DFT results

formula & space group & case & functional & remark & result \\
\hline
V$_{4}$CoRh$_{4}$ & I4/mmm & - & r²SCAN & - & saturation magnetic polarisation J$_{s}$ 0.12 T; spin polarisation P(E$_{F}$) 39 % \\
La$_{3}$EuZr$_{4}$O$_{14}$ & R$\bar{3}$m & - & r²SCAN shifted to the HSE06 gap & - & refractive index n (λ → ∞) 1.97; ion-clamped dielectric constant 3.89; real part of the complex refractive index at 589 nm 2.01; optical birefringence (λ → ∞) 0.008; optical birefringence at 589 nm 0.015; V$_{d}$ 35 \\
Ca$_{3}$SbTe & Cmce & - & r²SCAN+rVV10 shifted to the HSE06 gap & - & refractive index n (λ → ∞) 3.14; ion-clamped dielectric constant 9.87; real part of the complex refractive index at 589 nm 3.05; optical birefringence (λ → ∞) 0.097; optical birefringence at 589 nm 0.385; photon energy at which the direct absorption coefficient reaches 1 μm⁻¹ 0.90 eV \\
CoNiCuAl$_{2}$ & P3m1 & V$_{Cu}$ (q = 0), 30-atom cell, from the pure elements & WC & doubtful: it includes the strain energy of another functional's geometry & ΔE$_{f}$ 1.9 eV \\
MnNpBr$_{5}$ & C2/c & - & r²SCAN+U & - & saturation magnetic polarisation J$_{s}$ 0.39 T \\
Pb2B5O9I & Pnn2 & - & r²SCAN & - & m*$_{DOS}$ (electrons) 3.4 m₀; effective density of states in the conduction band at room temperature 1.6e+20 cm⁻³; gap to the next-higher conduction band 0.00 eV; hole effective mass m$_{h}$* 1.6 m₀; density of states effective mass of holes 3.3 m₀; effective density of states in the valence band at room temperature 1.5e+20 cm⁻³ \\
β-AlGaO$_{3}$/β-(Al$_{0.25}$Ga$_{0.75}$)$_{2}$O$_{3}$ heterostructure on a ($\bar{2}$01) β-Ga$_{2}$O$_{3}$ substrate & - & - & a dielectric-dependent hybrid + SOC & - & CBO (second layer relative to the first layer) -0.492 eV; calculated energy gap of the first layer 6.05 eV; calculated energy gap of the second layer 5.41 eV \\
LuCu2O4 & I41/a & - & MGGAC & - & magnetization M 0.1 μ_B/atom \\